First-principles data

MACE-MPA-0 (machine-learned potential) gives Pt6Mn5Fe (#12) (remark: not the ground state) a unit cell volume of 357.0 Å³ and a number of atoms in the cell of 24.